Simulation summary

[r2SCAN + SOC] KV2IO8 (C2/m): valence spin splitting = 0.00 meV, valence spin splitting coefficient α = 0.00 eV Å, conduction spin splitting = 0.00 meV, conduction spin splitting coefficient α = 0.00 eV Å